Calculated properties

We ran r2SCAN on CoRhAs (Pnma) and found that its magnetic moment per formula unit is 0.83 μB.

When Cs3AuC4 (R-3m) is calculated with HSE06, the magnetic moment per formula unit is 0.00 μB.

When monoclinic TaSb3O8 (Pc, no. 7) is calculated with r2SCAN, the magnetic moment per formula unit is 0.00 μB.

When hexagonal Ca2ZnGa2Si (P-6m2, no. 187) is calculated with r2SCAN, the magnetic moment per formula unit is 0.00 μB.

When LuPtP (P-6m2) is calculated with r2SCAN, the magnetic moment per formula unit is 0.00 μB.

We ran r²SCAN+rVV10 on trigonal In2GaAs3 (P3m1, no. 156) and found that its magnetic moment per formula unit is 0.00 μB.

When Ta2CrS5Se (Cm) is calculated with HSE06+D3(BJ), the magnetic moment per formula unit is 2.00 μB.

When hexagonal Y3Sc (P63/mmc, no. 194) is calculated with r2SCAN, the magnetic moment per formula unit is 2.8 μB.

When monoclinic SrCdGa (C2/m, no. 12) is calculated with r2SCAN, the magnetic moment per formula unit is 0.00 μB.

We ran mTASK on rhombohedral LiNi2IO6 (R3, no. 146) and found that its magnetic moment per formula unit is 0.00 μB.

We ran r2SCAN on orthorhombic GdCrON (Pca21, no. 29) and found that its magnetic moment per formula unit is 0.00 μB.

When triclinic C22H12MnO8 (P-1, no. 2) is calculated with r²SCAN+rVV10, the magnetic moment per formula unit is 0.00 μB.

We ran r²SCAN+rVV10 on tetragonal Fe2AlSb (P4mm, no. 99) (remark: the magnetic order is undecided) and found that its magnetic moment per formula unit is 0.00 μB.

When orthorhombic TaTiO4 (Cmmm, no. 65) is calculated with WC, the magnetic moment per formula unit is 0.64 μB.

We ran r2SCAN on Bi2FeO6 (P-1) and found that its magnetic moment per formula unit is 0.00 μB.

We ran vdW-DF2 on CoNiB (Ima2) and found that its magnetic moment per formula unit is 0.47 μB.

We ran PBE on Heusler FeCo2In and found that its magnetic moment per formula unit is 5.08 μB.

When orthorhombic Ir2InP (Pmmn, no. 59) is calculated with r2SCAN, the magnetic moment per formula unit is 0.00 μB.

When Fe3PtN (Pm-3m) is calculated with PBEsol, the magnetic moment per formula unit is 7.88 μB.

When trigonal HfZr2Se6 (P-3m1, no. 164) is calculated with r2SCAN, the magnetic moment per formula unit is 0.00 μB.

We ran HSE06 on rhombohedral TlLuO2 (R-3m, no. 166) and found that its magnetic moment per formula unit is 0.00 μB.

We ran r²SCAN+D4 on hexagonal V2O5 (P63/m, no. 176) and found that its magnetic moment per formula unit is 0.00 μB.

We ran r2SCAN on monoclinic Cr2Ga3Si (C2, no. 5) and found that its magnetic moment per formula unit is 0.04 μB.

We ran r2SCAN on LiCaSi (Immm) and found that its magnetic moment per formula unit is 0.41 μB.

When orthorhombic CaBeP2 (Pnma, no. 62) is calculated with r2SCAN, the magnetic moment per formula unit is 0.00 μB.

We ran PBE+U on trigonal Na2Co2B2O7 (P-31c, no. 163) (remark: another spin order may be lower) and found that its magnetic moment per formula unit is 8.00 μB.

When orthorhombic Ga4Sb2O9 (Pbam, no. 55) is calculated with r2SCAN, the magnetic moment per formula unit is 0.00 μB.

When orthorhombic CuCd3O4 (Pmma, no. 51) is calculated with r²SCAN+U, the magnetic moment per formula unit is 0.00 μB.

When tetragonal BaCr4O6 (P4/mmm, no. 123) is calculated with r2SCAN, the magnetic moment per formula unit is 0.00 μB.

When trigonal Bi2UO6 (P-3m1, no. 164) is calculated with r²SCAN+U, the magnetic moment per formula unit is 0.00 μB.

When VPtSe2Te2 (P2/m) is calculated with PW91 (remark: another spin order may be lower), the magnetic moment per formula unit is 1.50 μB.

When rhombohedral ScSbFe2O6 (R3, no. 146) is calculated with PBEsol (remark: not the ground state), the magnetic moment per formula unit is 8.00 μB.